DFT results

With HSE, we obtain for Pt3CoCa2 in R-3m, rhombohedral (remark: not the ground state) a volume of the conventional unit cell (hexagonal axes, Z = 3) of 329.7 Å³.
Calculations on MgCu2O4 in I41/a, tetragonal with r2SCAN+rVV10 yield a unit cell volume of 265.4 Å³, a number of formula units Z of 4 and a volume per atom of 9.480 Å³.
Calculations on NaGeTaO5 in C2/c, monoclinic with r2SCAN+rVV10 yield a unit-cell volume (32 atoms) of 404.5 Å³ and a volume per atom of 12.64 Å³.
Calculations on K2AuZn in R3m with rev-vdW-DF2 yield a unit cell volume (hexagonal axes) of 452.9 Å³, a number of atoms in the cell of 12 and a volume per atom of 37.74 Å³.
With BLYP, we obtain for B20 GaPd a unit cell volume (8 atoms) of 132.4 Å³.
With GGA-PBE, we obtain for antiperovskite PdCu3N a cell volume V (Z = 1) of 58.83 Å³.
With r2SCAN+rVV10, we obtain for ZrYAsS5 in P21, monoclinic a unit-cell volume of 650.2 Å³ and a number of atoms in the cell of 32.
Calculations on zinc-blende SiGe in F-43m, cubic with r²SCAN yield a volume of the conventional unit cell of 170.4 Å³ and a number of formula units Z of 4.